Computed values

formula	symmetry	case	functional	remark	result
MoSeS	P-6m2	manganese dopant on a molybdenum site, Wyckoff position 1d (1/3, 2/3, 0.5)	r2SCAN+rVV10 with HSE06 band edges	-	FWHM at 300 K of the luminescence from electron capture by a centre of charge +1 0.18 eV
Bi3Mg3La	R-3	nickel dopant on a magnesium site	r2SCAN+rVV10 with HSE06 band edges	-	FWHM at 300 K of the luminescence from electron capture by a centre of charge 0 0.23 eV
chalcopyrite CuBSe2	I-42d	selenium-site vacancy	r2SCAN with HSE06 band edges	further charges may be stable	FWHM at 300 K of the luminescence from electron capture by a centre of charge 0 0.25 eV
Sr4Ba3O7	Immm	barium-site vacancy, Wyck. 4i, x/a = 0, y/b = 0, z/c = 0.15	r2SCAN with HSE06 band edges	further charges may be stable	FWHM at 300 K of the luminescence from electron capture by a centre of charge -1 0.53 eV